Simulation summary

ScLa2Si2 (Immm); r²SCAN; mean Bader charge (La) 1.18 e; mean Bader charge (Sc) 1.04 e; mean Bader charge (Si) -1.70 e
MoO2(HPO4)·H2O (P21/m); r2SCAN+rVV10; electrons per atom (filled shells, Mo 4d) 3.4; band centre from the valence band top (filled shells, Mo 4d) -3.77 eV; electrons per atom (filled shells, H 1s) 0.3; band centre from the valence band top (filled shells, H 1s) -6.81 eV; electrons per atom (filled shells, P 3p) 1.1; band centre from the valence band top (filled shells, P 3p) -5.31 eV
LiBC (P6_3/mmc), at 600 kelvin; r²SCAN; lattice thermal conductivity (a) 71 W/(m K); lattice thermal conductivity (b) 71 W/(m K); lattice thermal conductivity (c) 11 W/(m K)
ZnGeTeO6 (P42nm); HSE; calculated band gap 2.7 eV
Hf3SnC2 (P63/mmc); BEEF-vdW; calculated band gap 0.0 eV
Bi4Sn2Sr3 (C2/c); r2SCAN+rVV10; states at the Fermi level 0.11 per eV per atom
Pt8Ho2B (Pm); phonons alone in r2SCAN, at 300 K; mean free path of electrons at 300 K in r2SCAN 4.3 nm
4H-SiC (P6_3mc), F interstitial next to the O interstitial; HSE; metastable transition level above valence band (+1/0) 1.49 eV; metastable transition level below conduction band (+1/0) 1.65 eV; metastable transition level above valence band (0/-1) 0.71 eV; metastable transition level below conduction band (0/-1) 2.43 eV
InCd2NaS4 (Amm2); MVS; onset of strong absorption (10 per μm) 3.658 eV; reflectance at 589 nm 14.84 %; refractive index at 589 nm 2.251; extinction coefficient at 589 nm 0.071; refractive index at 193 nm 2.308; extinction coefficient at 193 nm 1.361
IrBa2O5 (Pnma); r²SCAN; electron mass (along b) 1.7 m_e; electron mass (along a) 3.1 m_e; electron mass (along c) 18 m_e
K2Co(HPO3)2·2H2O (C2/m); r2SCAN+U; Neel temperature 1.9 K; mean field temperature 5.0 K; Curie Weiss temperature -5.1 K; magnon bandwidth 0.87 meV; fastest magnon speed 0.60 km/s
CuIr2Ca2 (Immm); r²SCAN; resistivity rise at 300 K 0.35 % per K; resistivity at 77 K 1.9 μΩ cm; resistivity of 8nm wire along best of three axes at 300 K 7.0 μΩ cm; current weighted mean free path at 300 K 18 nm; Drude lifetime at 300 K 25 fs; electronic thermal conductivity by Wiedemann Franz at 300 K 73 W/(m K)
SnLa2SrO6 (R-3); r²SCAN; rms displacement at 298 K (Sr, c) 0.091 Å; rms displacement at 298 K (Sr, perpendicular to c) 0.073 Å; rms displacement at 298 K (La, c) 0.094 Å; rms displacement at 298 K (La, perpendicular to c) 0.079 Å; rms displacement at 298 K (Sn, c) 0.069 Å; rms displacement at 298 K (Sn, perpendicular to c) 0.063 Å
zinc blende GaAs (F-43m), Ga-site B next to a Ga antisite on the As site; HSE (remark: B_Ga–Ga_As(-2) can rearrange into a lower defect; B_Ga–Ga_As can rearrange into a lower defect); net spin moment (charge -2) 0 μB
ZrTaSi (P-62m); MACE-MPA-0 (machine-learned potential); formation energy -0.7 eV/atom
Pt2Te3 (C2/m), Mg substituting for Pt (next to 3 Pt and 3 Te), 1 in 12; vdW-DF-cx; density of states within about 0.4 eV of the Fermi level 0.376 states/eV per atom
HgGa2Po4 (I-4); r2SCAN+rVV10; energy above hull 0.0 meV/atom; cohesive energy 2.55 eV/atom; density 8.07 g/cm³; formation energy with spin-orbit coupling -0.112 eV/atom
CoPtF6 (R-3), +0.8% biaxial strain in the (10-10) plane; r²SCAN; largest spin moment on one atom 2.690 μB; energy relative to the unstrained cell 0.411 meV/atom; mean in-plane stress, positive in tension 0.662 GPa
Al3CuMn2 (P4/mmm); r²SCAN; mean Bader charge (Mn) -0.52 e; mean Bader charge (Cu) -1.34 e; mean Bader charge (Al) 0.80 e
orthorhombic lanthanum lutetium oxide (100)/rhombohedral NaErS2(10-14) junction; r2SCAN+rVV10; work of separation 1.06 J/m²; shortest distance across 2.14 Å; interface dipole -0.393 eV
ordered BaTe0.5Se1.5 (Immm); r2SCAN + SOC (remark: The undoped crystal's own electrons and holes change the coefficient by 10 μV/K or more up to 10²¹ per cm³ at 300 K, up to 10²¹ at 600 K and up to 10²¹ at 900 K, and the second set's often at heavier doping and lower temperature too. Those values, of which some even have their sign reversed, hang on the overlap, and on giving electrons and holes the same relaxation time. r2SCAN can close a real gap. HSE06 gives these bands no gap); undoped conductivity over relaxation time (300 K) 260 ×10¹⁸ per Ω m s; undoped conductivity over relaxation time (600 K) 270 ×10¹⁸ per Ω m s; undoped conductivity over relaxation time (900 K) 260 ×10¹⁸ per Ω m s
Ca2SrSi6 (C2/m); r²SCAN; bulk modulus 64 GPa
NbTiHfN3 (I4mm); HSE; formation energy -1.6 eV/atom
PdRh7 (Fm-3m); r²SCAN; plasma frequency 7.86 eV; rms Fermi velocity 4.61 ×10⁵ m/s; resistivity times mean free path 3.97 ×10⁻¹⁶ Ω m²
Rh2O3 (Pbcn), Cl on O's site, site 8d at 0.15 0.11 0.39, in the growth that favours it most; r2SCAN with HSE06 band edges (remark: further charges may be stable); formation energy with Fermi level at valence band top (charge 0) 3.65 eV
AgRbSiCl6 (P312); r²SCAN; onset of strong absorption (10 per μm) 5.402 eV; reflectance at 589 nm 7.421 %; refractive index at 589 nm 1.749; extinction coefficient at 589 nm 0.000; refractive index at 193 nm 2.035; extinction coefficient at 193 nm 0.344
CdCu2GeSe2S2 (Fmm2), Ge-site Sb, at the chemical potential limit most favorable to the defect; r2SCAN with HSE06 band edges; formation energy with Fermi level in mid gap 1.19 eV
iridium monosilicide/indium phosphide (100); r2SCAN with HSE06 band edges (remark: this method failed a lab check: a barrier's change between two contacts on one III–V crystal; this method failed a lab check: a barrier's change between two nitrides or other such compounds on Si or Ge); electron barrier 0.30 eV; hole barrier 1.04 eV
C22H27Cl2NSn (C2); r2SCAN+rVV10; hole mass (at 12° from the normal to the ab plane) 5.8 m_e; hole mass (along b) 11 m_e; hole mass (at 12° from a) 13 m_e
ordered W0.375Mo0.625 (Pmm2), Mo-site Nb (site 3 of 5), 1 out of 20; SOGGA (remark: doubtful: it includes the strain energy of another functional's geometry); substitution energy -0.4 eV
Y4SbAs2Te (P2/m); r2SCAN+rVV10; width of hyperbolic range 0.00 eV; mean interband ε2 from 800 to 2500 nm 1.9
InMnTeO6 (Pc); r2SCAN+U; shear modulus 74.4 GPa; Young's modulus 196 GPa; Poisson ratio 0.31; density 6.26 g/cm³; hydrostatic bulk modulus 170 GPa; universal anisotropy index 1.0